Simulation summary

crystal, space group, theory, result
Bi2FeF8 (bismuth iron fluoride), "C2/m, no. 12", r2SCAN+U+rVV10, average iron spin moment with its induced spin polarisation included 4 μB
Ta4CrMn, P4/mmm, DFT-r2SCAN, average chromium spin moment with its induced spin polarisation included 0.27 μB
WFeSi, Pnma, DFT-r2SCAN, average iron spin moment with its induced spin polarisation included 1.98 μB
Co2ZnSi (cobalt zinc silicide), "Fm-3m, no. 225", DFT-r2SCAN, average cobalt spin moment with its induced spin polarisation included 0.49 μB
intermetallic Sc2IrAl3, "P63/mmc, no. 194", DFT-r2SCAN, average scandium spin moment with its induced spin polarisation included 0.13 μB
MnVBr4 (manganese vanadium bromide), "P2/m, no. 10", r2SCAN+U+rVV10, average manganese spin moment with its induced spin polarisation included 5 μB; average vanadium spin moment with its induced spin polarisation included 3 μB
Cu2Ge3O8, "C2/m, no. 12", r2SCAN+U, average copper spin moment with its induced spin polarisation included 1 μB
MnInTaO6 (manganese indium tantalum oxide), "P42nm, no. 102", r2SCAN+U, average manganese spin moment with its induced spin polarisation included 3 μB
Rb2CuMnSe4 (rubidium copper manganese selenide), "Fddd, no. 70", r2SCAN+rVV10, average manganese spin moment with its induced spin polarisation included 2 μB
K3ZnMn2F9 (potassium zinc manganese fluoride), "P-3m1, no. 164", r2SCAN+U, average manganese spin moment with its induced spin polarisation included 5 μB
TiNbO4 (titanium niobium oxide), "C2/m, no. 12", r2SCAN+U, average titanium spin moment with its induced spin polarisation included 1 μB
thortveitite-type Cr2P2O7, -, r2SCAN+U, average chromium spin moment with its induced spin polarisation included 4 μB
intermetallic MnRu, "Pnma, no. 62", DFT-r2SCAN, average manganese spin moment with its induced spin polarisation included 2.54 μB
Sr2MnS3, Pnma, DFT-r2SCAN, average manganese spin moment with its induced spin polarisation included 4.91 μB
K3Ba2RuO6, C2/m, DFT-r2SCAN, average ruthenium spin moment with its induced spin polarisation included 3 μB
Li2TlMnBr6 (lithium thallium manganese bromide), "R-3, no. 148", r2SCAN+U+rVV10, average manganese spin moment with its induced spin polarisation included 5 μB